Computed values

* ULMOF-2 (C14H8Li2O4): r²SCAN+rVV10 theoretical minimum direct band gap 3.06 eV
* TaNb2W8 in C2/m, (110) surface, 9.3 Å film: HSEsol work function Φ 3.9 eV
* C16H14IN3O2 in P1: r²SCAN+rVV10 2p-projected electron count per C site in the occupied bands 2.8, centroid of the occupied C 2p PDOS (E_VBM = 0) -5.38 eV, 1s-projected electron count per H site in the occupied bands 0.7, centroid of the occupied H 1s PDOS (E_VBM = 0) -6.04 eV, 2p-projected electron count per O site in the occupied bands 4.1, centroid of the occupied O 2p PDOS (E_VBM = 0) -4.97 eV
* AlRuNiHf in F-43m: r2SCAN D(E_F) with spin-orbit interaction 0.57 per eV per atom, cohesive energy including spin-orbit coupling 5.76 eV atom⁻¹
* rock-salt SnTe in Fm-3m, neutral Te vacancy defect, Te-rich chemical potentials: r²SCAN+rVV10 formation enthalpy 2.1 eV
* Cr3Mn3Se8 in R-3m: r2SCAN theoretical energy gap for the semiconducting spin direction 2.12 eV
* Cu3Mg4 in I4/mmm: r2SCAN bulk modulus K 62 GPa
* antimonselite (Sb2Se3), -3% (100) biaxial strain: rVV10 theoretical electronic band gap 0.6 eV [experiment: unstrained Sb2Se3 (orthorhombic, Pnma): band gap 1.2 eV]
* NiAuSb in F-43m, (1 1 0) slab, 10.6 Å thick film: MACE-MPA-0 (machine-learned potential) surface energy per unit area 0.7 J/m2
* CaMgAmNbO6 in Pc: r2SCAN electric field gradient V_zz at Ca -2.42 ×10²¹ V/m², calcium electric field gradient (EFG) asymmetry parameter 0.53, modulus of the calcium nuclear quadrupole coupling e²Qq/h 2.39 MHz, highest nuclear quadrupole resonance frequency of calcium 0.497 MHz, electric field gradient V_zz at Mg -0.36 ×10²¹ V/m², magnesium electric field gradient (EFG) asymmetry parameter 0.23
* NaK2I2Br in Immm: HSE12 theoretical minimum vertical band gap 5.241 eV
* ordered CdTe0.25Se0.25S0.5 in I-42m, N-on-Te substitution, growth conditions giving the lowest defect formation energy: r²SCAN+rVV10 with HSE06 band edges formation energy E_f of the defect with charge +1 for a Fermi level at the top of the valence band 3.88 eV, formation energy E_f of the defect with charge 0 for a Fermi level at the top of the valence band 3.60 eV, formation energy E_f of the defect with charge -1 for a Fermi level at the top of the valence band 3.70 eV
* TaMnB in P-62m: r2SCAN shortest Mn–B bond length 2.14 Å, shortest Ta–B bond length 2.40 Å
* Ga2Ta4N in P4/mmm, (1 1 1) slab: r2SCAN surface energy per unit area 1.9 J/m2
* PbK2O2 in P-1, (0 0 1) slab, K termination above Pb, from the bulk band edges: HSE06 surface ionization potential (IP) 3.3 eV
* Cu4Si in I4/m: PBEsol theoretical electronic band gap 0.0 eV
* PdIrCo2 in P4/mmm: r2SCAN imaginary dielectric function ε_2 (interband only) at 3 eV 14, imaginary dielectric function ε_2 (interband only) at 5 eV 6.3
* amorphous As35Ge23Ag5Se37: r²SCAN+rVV10 (remark: a learned potential made the glass) phonon heat capacity C_v(500 K) in the harmonic approximation 0.316 J/g·K, phonon heat capacity C_v(600 K) in the harmonic approximation 0.317 J/g·K
* KPt2Se3 in R-3m, holes: HSE06 + SOC highest power factor normalised by the relaxation time at 300 K 12 ×10¹⁰ W/(m K² s), highest power factor normalised by the relaxation time at 600 K 24 ×10¹⁰ W/(m K² s), highest power factor normalised by the relaxation time at 900 K 31 ×10¹⁰ W/(m K² s)
* PtPdBa2Ge6 in Amm2: PBEsol E_f -0.7 eV atom⁻¹
* CaCeReH6 in F-43m: r2SCAN distance to the convex hull 0.0 meV/atom, cohesive energy of the solid 3.67 eV atom⁻¹, mass density 6.22 g/cm³, ΔH_f (incl. SOC) -0.597 eV atom⁻¹
* PtCr2O8 in C2/m: r²SCAN+rVV10 average volume per atom 13 Å³ per atom
* (Sb0.9375Y0.0625)2S3 in Pnma, substitutionally disordered alloy: HSE06 theoretical electronic band gap 1.9 eV
* L-SbOF in Pnma, S-on-F substitution: r²SCAN+rVV10 with HSE06 band edges (remark: further charges may be stable) emission FWHM at 300 K for electron capture in charge state 0 0.50 eV
* GeP in R3m: r²SCAN+D3(BJ) mass density 3.971 g/cm³, average nearest-neighbor distance 2.332 Å, cell parameter a 3.612 Å, mean Ge-site bond distance (CN = 4) 2.364 Å [experiment: GeP (tetragonal high-pressure phase (distorted NaCl), quenched, I4mm): density 4.9 g/cm³ (X-ray density)]
* MgY2Te4 in C2/m: r²SCAN+rVV10 distance to the convex hull 14 meV/atom, cohesive energy of the solid 4.41 eV atom⁻¹, mass density 5.28 g/cm³, ΔH_f (incl. SOC) -1.474 eV atom⁻¹
* RbKUBr6 in P-31c: r²SCAN+U modulus of the potassium nuclear quadrupole coupling e²Qq/h 0.956 MHz, highest nuclear quadrupole resonance frequency of potassium 0.478 MHz, electric field gradient V_zz at Br 9.92 ×10²¹ V/m², bromine electric field gradient (EFG) asymmetry parameter 0.34, modulus of the bromine nuclear quadrupole coupling e²Qq/h 74.0 MHz, highest nuclear quadrupole resonance frequency of bromine 37.7 MHz
* Be2PN3 in Cc: r2SCAN E_f -1.2 eV atom⁻¹
* DySBr in Pmmn, absolute temperature 600 K: r²SCAN+rVV10 lattice component of thermal conductivity (κ_l) 1.5 W/mK, monoisotopic lattice thermal conductivity 1.5 W/mK, lattice thermal conductivity κ_L for 100 nm grains 1.2 W/mK, thermal diffusivity due to phonons 1.0 mm²/s, isochoric heat capacity per unit volume 1.41 MJ/(m³ K), specific-heat-weighted anharmonic phonon linewidth in percent of frequency 4.3
* AlGa4TlP6 in P3m1: r2SCAN lowest ω_opt(Γ) (< 0 if imaginary) 35.17 cm^-1
* SnKS4 in P21/c: r²SCAN+rVV10 distance to the convex hull 0.0 meV/atom, cohesive energy of the solid 3.48 eV atom⁻¹, mass density 2.97 g/cm³, ΔH_f (incl. SOC) -0.700 eV atom⁻¹ [experiment: density 2.95 g/cm³ (monoclinic, X-ray)]
* GaFe2Zr6 in Immm: r2SCAN orbital-resolved DOS at E_F for Zr 4d (eV⁻¹ per Zr atom) 0.88, orbital-resolved DOS at E_F for Fe 3d (eV⁻¹ per Fe atom) 0.66, orbital-resolved DOS at E_F for Ga 4s (eV⁻¹ per Ga atom) 0.041, orbital-resolved DOS at E_F for Ga 4p (eV⁻¹ per Ga atom) 0.26